DFT results

- Sr2MgAu3Al4 (space group P-4m2, no. 115): r²SCAN σ_abs/V for a small spherical nanoparticle in water at λ = 400–700 nm 25 μm²/μm³, σ_abs/V for a small spherical nanoparticle in water at λ = 700–1350 nm 6.1 μm²/μm³
- Sr5CaAs4 (space group Immm): r²SCAN+rVV10 σ_abs/V for a small spherical nanoparticle in water at λ = 400–700 nm 8.4 μm²/μm³, σ_abs/V for a small spherical nanoparticle in water at λ = 700–1350 nm 1.5 μm²/μm³